DFT results

RbAg2TeCl8 (P-1) by r²SCAN+rVV10 shifted to the HSE06 gap => direct optical absorption onset E_onset at 10 μm⁻¹ 0.27 eV, linear absorption coefficient (direct transitions, 589 nm) 3.7 per μm, maximum theoretical PV efficiency for a 0.5-micrometer-thick absorber (direct absorption only) 2.5 %
K6MgH8 (Fm-3m) by r²SCAN shifted to the HSE06 gap => direct optical absorption onset E_onset at 10 μm⁻¹ 4.23 eV, linear absorption coefficient (direct transitions, 589 nm) 0.00 per μm, maximum theoretical PV efficiency for a 0.5-micrometer-thick absorber (direct absorption only) 0.3 %
KTaO3 (Pm-3m) by r²SCAN shifted to the HSE06 gap => direct optical absorption onset E_onset at 10 μm⁻¹ 4.46 eV, linear absorption coefficient (direct transitions, 589 nm) 0.00 per μm, maximum theoretical PV efficiency for a 0.5-micrometer-thick absorber (direct absorption only) 0.0 %
RbLi3Pa4O12 (Im-3) by r²SCAN shifted to the HSE06 gap => direct optical absorption onset E_onset at 10 μm⁻¹ 5.73 eV, linear absorption coefficient (direct transitions, 589 nm) 0.00 per μm, maximum theoretical PV efficiency for a 0.5-micrometer-thick absorber (direct absorption only) 0.0 %
CrO(SeO4) (P-1) by r²SCAN shifted to the HSE06 gap => direct optical absorption onset E_onset at 10 μm⁻¹ 1.15 eV, maximum theoretical PV efficiency for a 0.5-micrometer-thick absorber (direct absorption only) 31.7 %
Ac2MgCoO6 (Fm-3m) by r²SCAN+U shifted to the HSE06 gap => direct optical absorption onset E_onset at 10 μm⁻¹ 3.15 eV, linear absorption coefficient (direct transitions, 589 nm) 0.00 per μm, maximum theoretical PV efficiency for a 0.5-micrometer-thick absorber (direct absorption only) 6.3 %
BaLaMgSbO6 (F-43m) by r²SCAN shifted to the HSE06 gap => direct optical absorption onset E_onset at 10 μm⁻¹ 5.40 eV, linear absorption coefficient (direct transitions, 589 nm) 0.00 per μm, maximum theoretical PV efficiency for a 0.5-micrometer-thick absorber (direct absorption only) 0.0 %
CdPaF6 (Fm-3m) by r²SCAN shifted to the HSE06 gap => direct optical absorption onset E_onset at 10 μm⁻¹ 5.46 eV, linear absorption coefficient (direct transitions, 589 nm) 0.00 per μm, maximum theoretical PV efficiency for a 0.5-micrometer-thick absorber (direct absorption only) 0.0 %